Calculations on monoclinic Sn₃Gd₈O₈ in No. 12 with r2SCAN yield a net moment of 0.00 μB/atom.
Calculations on orthorhombic Be₄Po₃Se in No. 31 with HSE06+D3 yield a net moment of 0.00 μB/atom.
With vdW-DF-C09, we obtain for the (11-20) surface of Rh3Co4 in R3m (6.5 Å film) a net moment of 1.14 μB/atom.
Calculations on orthorhombic Rh₂KO₄ in No. 59 with r2SCAN (remark: the magnetic order is undecided) yield a net moment of 0.00 μB/atom.